DFT results

* Ga0.378In0.622Sb [F-43m], random alloy: r2SCAN+rVV10 formation energy -0.19 eV per atom
* monoclinic La5P3Te [Cm, no. 8]: DFT-HSE06 formation energy -1.61 eV per atom
* C8H7BrO2 [P-1], at 6 GPa: DFT (LDA) conduction-band effective mass 3.72 m₀
* Gd10C4Cl17 [P-1]: r2SCAN+rVV10 stiffness coefficient c24 3.7 GPa, stiffness coefficient c25 -0.3 GPa, stiffness coefficient c26 -12.6 GPa, stiffness coefficient c34 -9.6 GPa, stiffness coefficient c35 -6.3 GPa, stiffness coefficient c36 2.7 GPa